With r2SCAN, we obtain for BiCuO2 (P63/mmc) a bulk over shear modulus of 5.46, a longitudinal sound speed of 4.30 km/s, a transverse sound speed of 1.65 km/s, a mean sound speed of 1.87 km/s, a Debye temperature of 216 K and a minimum lattice thermal conductivity of 0.63 W/(m K).
With r2SCAN+rVV10, we obtain for C5H5NCl2 (P21/m) a mean Bader basin volume (C) of 10.1 Å³, a mean Bader basin volume (H) of 4.8 Å³, a mean Bader basin volume (N) of 12.9 Å³ and a mean Bader basin volume (Cl) of 31.7 Å³.
With r2SCAN with HSE06 band edges, we obtain for a lanthanum atom occupying a strontium lattice site in BaSr2O3 (P-3m1) (in the growth that favours it most) (remark: further charges may be stable) a formation energy with Fermi level in mid gap of -1.78 eV.
With MACE-MPA-0 (machine-learned potential), we obtain for ScTiCuAl3 (P3m1) (1 + 1 superlattice) an elastic constant C44 of 65.86 GPa, a highest zone-centre vibration of the computed cell of 405.6 cm⁻¹, a Poisson's ratio (Hill average) of 0.203, a longitudinal speed of sound in a polycrystal of 6.577 km/s, a transverse speed of sound in a polycrystal of 4.015 km/s and an elastic Debye temperature of 520.4 K.
Calculations on La2Cu3Au2 (C2/m) with r2SCAN yield a resistivity times mean free path along worst axis of 22.4 ×10⁻¹⁶ Ω m².
With r2SCAN, we obtain for Ni8PtSi4B2 (I-42m) a reflectance (450 nm) of 47 %, a reflectance (550 nm) of 50 %, a reflectance (633 nm) of 52 % and a reflectance (650 nm) of 52 %.
Calculations on CuMg2(AsO4)2 (P-1) (at 300 K) with r2SCAN yield a median free path (heat carriers) of 47 nm, a median speed (heat carriers) of 3.0 km/s and a median lifetime (heat carriers) of 14 ps.
Calculations on Ga4AlN4As (I-4m2) (at 20 GPa) with r2SCAN (remark: without LO-TO splitting) yield a highest zone-center phonon of 757 cm-1.
Calculations on SnGeO4 (Pmmm) with HISS yield a calculated widest gap near the Fermi level of 3.893 eV and a calculated gap between filled and empty levels of 3.893 eV.
Calculations on Zr2TcTl (Fm-3m) with r2SCAN yield a shear modulus of 29 GPa and a Young's modulus of 82 GPa.
With r2SCAN+rVV10, we obtain for K6Hg3PbSn2 (Cmcm) a volume of 34.9 Å³/atom.
With r2SCAN, we obtain for Sr5Ir2Zn5 (C2/m) an interband ε2 (3 eV) of 9.8 and an interband ε2 (5 eV) of 2.8.
Calculations on ScMgIr4Ga2 (P4/mmm) with r2SCAN yield an absorption of a small sphere in water (400 to 700 nm) of 14 μm²/μm³ and an absorption of a small sphere in water (700 to 1350 nm) of 6.5 μm²/μm³.
With r2SCAN, we obtain for Hf7SiO16 (P1) a shear modulus of 73 GPa and a Young's modulus of 191 GPa.
Calculations on NaMn(CN)3 (R-3) with r2SCAN yield a largest spin moment within a sphere of 4.13 μB.
With r2SCAN+rVV10, we obtain for CaLaY2Sb4 (P2/m) a formation energy of -1.30 eV/atom.